Calculated properties

SmNiGe₃ (space group Cmmm, #65); DFT-r2SCAN; ΔSC (no 4f moments): 0.059 meV; London penetration depth λL without 4f magnetic moments: 58 nm; ξ (no 4f moments): 1700 nm; γ (with electron-phonon mass enhancement): 4.1 mJ/(K² mol of formula units); N(EF) for both spins: 0.24 per eV per atom; unscreened plasma frequency: 4.0 eV